{"formula": "GaCa2Ge", "sg": "Amm2", "xc": "DFT-r2SCAN", "shortest Ga–Ge distance [Å]": 2.59, "shortest Ca–Ge distance [Å]": 3.12, "shortest Ca–Ga distance [Å]": 3.13}
{"formula": "monoclinic silicon arsenide", "xc": "r2SCAN+rVV10", "F_vib including zero-point energy at 50 K [meV/atom]": 47, "F_vib including zero-point energy at 100 K [meV/atom]": 44, "F_vib including zero-point energy at 200 K [meV/atom]": 30, "F_vib including zero-point energy at 298 K [meV/atom]": 7, "F_vib including zero-point energy at 600 K [meV/atom]": -103, "F_vib including zero-point energy at 1000 K [meV/atom]": -306}
{"formula": "Sr6In2ON", "sg": "Fm-3m", "xc": "r2SCAN+rVV10", "5s orbital population per In atom (occupied states)": 1.6, "In 5s-band center vs. VBM (occupied states) [eV]": -4.91, "5p orbital population per In atom (occupied states)": 3.3, "In 5p-band center vs. VBM (occupied states) [eV]": -0.71, "2p orbital population per O atom (occupied states)": 5.4, "O 2p-band center vs. VBM (occupied states) [eV]": -3.47}
{"formula": "Hf6AuGa", "sg": "Pm-3", "xc": "DFT-r2SCAN", "d_NN(Hf–Hf) [Å]": 2.70, "shortest Hf–Au distance [Å]": 3.03, "shortest Hf–Ga distance [Å]": 3.04}